Computed values

## In₃Al₅As₈ (space group Cm, No. 8)
PBEsol results
volume of the unit cell: 789.3 Å³
number of formula units Z: 2

## C24H16 (space group P21)
rVV10 results
unit-cell volume (80 atoms): 727.1 Å³

## W₄Se₅S₃ (space group Cm, No. 8)
r2SCAN+D3(BJ) results
unit cell volume: 470.5 Å³
number of formula units Z: 2

## PbAg2SiS3Se (space group P1)
r2SCAN+SOC results
cell volume V: 186.4 Å³
number of formula units Z: 1

## InGaP₂ (space group Cm, No. 8)
r2SCAN+rVV10 results
volume of the unit cell: 544.4 Å³
number of formula units Z: 6

## Sr₃BiV₃O₁₂ (space group C2/m, No. 12)
r2SCAN results
unit cell volume (76 atoms): 1082 Å³
volume per atom: 14.24 Å³

## ordered Si₂.₅Ge₀.₅N₄ (space group Cc, No. 9)
PBEsol results
cell volume: 605.4 Å³
number of atoms in the cell: 56
volume per atom: 10.81 Å³

## TaMo₃ (space group Immm, No. 71)
r2SCAN results
volume of the conventional unit cell: 129.1 Å³
number of formula units Z: 2

## Mo
PBE results
cell volume V: 31.61 Å³
number of atoms in the cell: 2

## alpha-CsPbBr₃
revPBE+SOC results
unit cell volume: 225.3 Å³
number of formula units Z: 1

## TiV₂Mo (space group Immm, No. 71)
r2SCAN results
unit cell volume (8 atoms): 117.9 Å³
volume per atom: 14.74 Å³

## HfTiCN (space group R3m, No. 160)
SevenNet-0 (machine-learned potential) results
unit-cell volume (hexagonal axes): 132.9 Å³
number of atoms in the cell: 12

## PdV₂O₆ (space group P1̄, No. 2)
r2SCAN+U results
cell volume (Z = 3): 313.7 Å³
volume per atom: 11.62 Å³

## Mg₂Co (space group P6₂22, No. 180)
MACE-MPA-0 (machine-learned potential) results
unit cell volume (18 atoms): 309.0 Å³

## Cs₈CaMg₃(SeO₄)₈·24H₂O (space group P1̄, No. 2)
r2SCAN results
unit-cell volume: 1560 Å³
number of atoms in the cell: 124
volume per atom: 12.58 Å³

## face-centered cubic Ru
PBE results
cell volume V (4 atoms): 54.91 Å³

## AlTiNbO₆ (space group Pc, No. 7)
BEEF-vdW results
cell volume: 193.9 Å³
number of atoms in the cell: 18

## ReCoB (space group Pnma)
r2SCAN results
unit-cell volume: 117.2 Å³
number of formula units Z: 4

## Hf₇O₁₃(TeO₃) (space group P1, No. 1)
r2SCAN results
unit cell volume (Z = 1): 283.7 Å³
volume per atom: 11.82 Å³

## ordered CuAl₀.₂₅Ga₀.₇₅Te₂ (space group C2, No. 5)
r2SCAN results
cell volume V (32 atoms): 875.6 Å³

## TlOCl (space group Pmmn)
rev-vdW-DF2 results
unit cell volume: 129.2 Å³
number of atoms in the cell: 6

## YInSe₃ (space group P2₁/m, No. 11)
SevenNet-0 (machine-learned potential) results
unit cell volume (Z = 2): 321.8 Å³
volume per atom: 32.18 Å³

## In₃PAs₂ (space group Pmm2, No. 25)
r2SCAN results
unit cell volume (Z = 2): 330.5 Å³
volume per atom: 27.54 Å³

## Heusler Pd2TiSn (space group Fm-3m)
PET-MAD (a learned potential that was trained on r2SCAN), at its own relaxed structure and not DFT's results
volume of the conventional unit cell: 264.8 Å³
number of atoms in the cell: 16